Simulation summary

When the (100) surface of KNaNdNbO5 (P4/nmm) (ending in 2 O over KNaNdNbO, from the bulk band edges) is calculated with r2SCAN meta-GGA (remark: 4f levels left out), the surface electron affinity is 0.46 eV.

We ran HSE06 hybrid DFT on the (001) face of CoMoTeO₆ (No. 18) (2 O termination above Mo, from the bulk band edges) and found that its surface electron affinity is 4.60 eV.

When the (211) face of Mg₄P₆N₁₂S (No. 217) (a half layer of N termination above 2 P, from the bulk band edges) is calculated with HSE06 hybrid DFT, the surface electron affinity is 1.57 eV.

When the (001) face of β-Ca₂SiO₄ (CaO termination above O, from the bulk band edges) is calculated with HSE06 hybrid DFT, the surface electron affinity is -0.88 eV.

We ran DFT (PBEsol) on a (110)-oriented film of SrCaSn (around 11 angstroms thick, outermost calcium swapped out for magnesium) and found that its electron affinity is 3.07 eV.

When the (010) face of SrCaCu(PO₄)₂ (No. 2) (O (out of SrO) termination above PO (out of CaPO₂), O, CaO (out of CaPO₂), O, Sr (out of SrO) and Cu, from the bulk band edges) is calculated with r2SCAN meta-GGA, the surface electron affinity is 6.90 eV.

We ran HSE06 hybrid DFT on the (10-11) face of CaIr₂P₂ (No. 154) (P termination above Ir, from the bulk band edges) and found that its surface electron affinity is 4.08 eV.

When the (100) face of alpha-LiNbWO₆ (3 O termination above LiNbW, from the bulk band edges) is calculated with r2SCAN meta-GGA, the surface electron affinity is 4.84 eV.